Calculated properties

Crystal; Space group; Case; Functional; Remark; Result
Nb2AgCl12; P-1; -; HSE06+D3(BJ); -; V/N 24.9 Å³/atom
P-6m2 WC(10-10) on P-4m2 HgCdTe2(001) [zincblende (100)]; -; -; r2SCAN+rVV10 with HSE06 band edges; this method failed a lab check: a barrier's change between two metals on one substrate; "φBn 0.57 eV; φBp -0.14 eV"
Li2CaGeBr6; C2/c; -; r2SCAN+rVV10; -; "size of the Ca NMR quadrupolar coupling CQ 0.466 MHz; highest NQR transition frequency for Ca 0.100 MHz; electric field gradient (EFG) Vzz at germanium nuclei -1.65 ×10²¹ V/m²; germanium electric field gradient (EFG) asymmetry parameter 0.84; size of the Ge NMR quadrupolar coupling CQ 7.84 MHz; highest NQR transition frequency for Ge 1.23 MHz"
Tl4OsO5; I4; -; r2SCAN+rVV10; -; "NN Os–O separation 1.70 Å; NN Tl–O separation 2.42 Å"
MgAl; P4/mmm; -; DFT (r2SCAN); -; V/N 18.9 Å³/atom
amorphous Ti38Zr33Nb29 oxide; -; -; r2SCAN+rVV10; "a learned potential made the glass; this method failed its lab check; its conductivities tend to be low"; "100 K thermal conductivity by the Allen-Feldman (AF) method 0.473 W/(m K); 150 K thermal conductivity by the Allen-Feldman (AF) method 0.679 W/(m K); 200 K thermal conductivity by the Allen-Feldman (AF) method 0.829 W/(m K); 250 K thermal conductivity by the Allen-Feldman (AF) method 0.938 W/(m K); 400 K thermal conductivity by the Allen-Feldman (AF) method 1.12 W/(m K); 500 K thermal conductivity by the Allen-Feldman (AF) method 1.17 W/(m K)"
VPd; Pmma; +1.5% uniaxial strain along [100], other dimensions held; DFT (r2SCAN); -; "DOS within ~0.2 eV of EF 1.230 states/eV per atom; ⟨vF⟩ 2.846 10⁵ m/s; ΔE vs. the undeformed cell 3.540 meV per atom; uniaxial normal stress (compression negative) 5.038 GPa"
monoclinic ZrO2; P21/c; S on O's site, site 4e at 0.43 0.17 0.66; hybrid DFT (HSE06); further charges may be stable; "E(4+/2+) - E_VBM 1.61 eV; E_CBM - E(4+/2+) 3.64 eV; E(2+/0) - E_VBM 2.18 eV; E_CBM - E(2+/0) 3.08 eV; E(0/2-) - E_VBM 5.25 eV; E_CBM - E(0/2-) 0.01 eV"
Fm-3m NbN(100) on R-3m Bi2Te2S(0001); -; -; r2SCAN+rVV10; this method failed a lab check: work of separation; work of interfacial separation 0.63 J/m^2
ZrSbAs; Pnnm; -; DFT (r2SCAN); -; magnetic moment per atom 0.00 μ_B/atom
Sb5AlN3P3; P3m1; on the lattice of In5AlN3P3; DFT (r2SCAN); -; lowest zone-center optical phonon frequency (negative if imaginary) -54.98 1/cm
Fe6Ga3AlV2; Immm; -; MACE-MPA-0 (machine-learned potential); -; V/N 12.0 Å³/atom
BaMgAg2; R-3m; -; DFT (r2SCAN); -; "Ba 5d projected DOS at the Fermi level (states/eV per Ba atom) 0.84; Ag 4d projected DOS at the Fermi level (states/eV per Ag atom) 0.028"
MgCd2ZnSe4; P-42m; -; hybrid DFT (HSE06); -; electron band mass 0.14 mₑ
2H-MoS2; P6_3/mmc; Zn_i; hybrid DFT (HSE06); further charges may be stable; "zero-phonon energy for electron capture at a centre of charge +2 0.85 eV; lattice reorganization energy λ (e⁻ capture, initial q = +2) 0.03 eV; emission peak energy for radiative electron capture in charge state +2 0.82 eV; free-to-bound emission linewidth at 300 K (electron capture in charge state +2) 0.09 eV"
SrAu3Ga; P63/mmc; -; DFT (r2SCAN); -; mean imaginary part of the interband dielectric function from 800 to 2500 nm 37